Simulation summary

When Hf2MoPt [P4/mmm] is calculated with DFT-r2SCAN, the unit-cell volume is 72.11 Å³ and the number of formula units Z is 1.
When PtGaS [P21, monoclinic] is calculated with DFT-r2SCAN, the unit-cell volume (Z = 4) is 207.7 Å³.
We ran PET-OMat-S (machine-learned potential) on Cr2TaWN4 [P3m1, trigonal] and found that its unit-cell volume (8 atoms) is 92.28 Å³ and its volume per atom is 11.54 Å³.
We ran r²SCAN+U on CoMnF8 [Imm2, orthorhombic] and found that its unit-cell volume (20 atoms) is 223.0 Å³ and its volume per atom is 11.15 Å³.